| compound | space group | functional | remark | alloy formation enthalpy from the Pm parent compounds NbSnS₃Se and NbSnTe₃Se [meV/atom] |
|---|---|---|---|---|
| NbSnTeS₂Se | Cm | LDA | doubtful: it includes the strain energy of another functional's geometry | 30.97 |